{"formula": "InGaZnSc", "sg": "Pmmm", "xc": "MACE-MPA-0 (machine-learned potential)", "lowest optical phonon at the zone centre (negative if imaginary) [cm⁻¹]": 82.84}